DFT results

PBE run on KI3 (P-1) finished: conventional cell volume = 1212 Å³, number of atoms in the cell = 20
PBE+D3 run on hexagonal CO2 (P6222, #180) finished: conventional cell volume = 73.58 Å³, number of atoms in the cell = 9
r2SCAN+D3(BJ)-ATM run on tetragonal Rb2HgGeSe4 (I-42m, #121) finished: conventional cell volume = 470.6 Å³, number of atoms in the cell = 16
PET-OMat-S (machine-learned potential) run on orthorhombic SrRhNi (Imma, #74) finished: conventional cell volume = 218.0 Å³, number of formula units Z = 4
r2SCAN+rVV10 run on Zn2BeO3 (Imm2) finished: conventional cell volume (12 atoms) = 117.8 Å³, volume per atom = 9.820 Å³
PBE+D3(BJ) run on monoclinic Bi2InSbS2Te4 (Pm, #6) finished: conventional cell volume = 294.3 Å³, number of formula units Z = 1
PET-OMat-S (machine-learned potential) run on cubic double perovskite Sr2GaSbO6 finished: conventional cell volume = 508.8 Å³, number of formula units Z = 4
HSE06+D3 run on tetragonal CsPb2Br5 finished: conventional cell volume (Z = 4) = 1043 Å³, volume per atom = 32.60 Å³
PET-OMAD-S (machine-learned potential) run on orthorhombic W2MoO9 (Cmmm, #65) finished: conventional cell volume (Z = 2) = 329.6 Å³
PBEsol run on HfZr2B6 (P6/mmm) finished: conventional cell volume (9 atoms) = 89.68 Å³
r²SCAN run on orthorhombic Au2TlP2 (Cmcm, #63) finished: conventional cell volume (Z = 4) = 425.2 Å³
r2SCAN+rVV10 run on HfGeTe4 (Cmc21) finished: conventional cell volume (Z = 4) = 711.8 Å³
HSE06 run on PdNi8CuSn2 (P3m1) finished: conventional cell volume = 149.2 Å³, number of formula units Z = 1
r²SCAN run on CaCdSe2 (R-3m) finished: conventional cell volume (hexagonal axes, 12 atoms) = 294.8 Å³, volume per atom = 24.57 Å³
LDA run on tetragonal USbTe (P4/nmm, #129) finished: conventional cell volume = 155.2 Å³, number of formula units Z = 2
r2SCAN+rVV10 run on Ir2Te3Se3 (P21) finished: conventional cell volume (32 atoms) = 730.6 Å³
r²SCAN run on NdCu2Si2 (I4/mmm) finished: conventional cell volume (Z = 2) = 163.6 Å³
r²SCAN run on monoclinic Ta8N13 (Pm, #6) finished: conventional cell volume (63 atoms) = 815.8 Å³
PET-MAD-S 1.6 (machine-learned potential) run on rhombohedral CsBa2TlI6 (R3, #146) finished: conventional cell volume (hexagonal axes) = 1645 Å³, number of atoms in the cell = 30
rev-vdW-DF2 run on Ge3Sc2Se3Te3 (R3m) finished: conventional cell volume (hexagonal axes) = 866.6 Å³, number of atoms in the cell = 33, volume per atom = 26.26 Å³
r²SCAN run on LiCuF4 (I4/mcm) finished: conventional cell volume = 250.6 Å³, number of formula units Z = 4
RPBE run on LiCuCo2O4 (C2/m) finished: conventional cell volume (16 atoms) = 164.0 Å³
HSE12s+SOC run on monoclinic Ta6O (C2/m, #12) finished: conventional cell volume = 227.0 Å³, number of atoms in the cell = 14, volume per atom = 16.22 Å³
r²SCAN run on orthorhombic Pt2CuB (Imma, #74) finished: conventional cell volume (Z = 4) = 204.2 Å³